1. Be1 Cd1 S2 (Pna2₁, no. 33), vacant Be site: r2SCAN with HSE06 band edges (remark: further charges may be stable) ZPL of the conduction-band-to-defect transition (initial charge state -1) 2.07 eV, dFC (electron capture, initial charge state -1) 0.52 eV, average phonon energy for electron capture in charge state -1 37 meV, lower bound on the HR factor for electron capture at charge -1 13.9, classical energy barrier to non-radiative electron capture by the defect in charge state -1 1.16 eV, peak emission energy Eem for electron capture at charge -1 (if radiative) 1.55 eV
2. ZrGeO₄ (112) with an InSiTe₃ (0001) overlayer: r2SCAN+rVV10 work of separation 0.307 J/m2, minimum interfacial distance 3.26 Å, interface dipole potential step ΔV -0.290 eV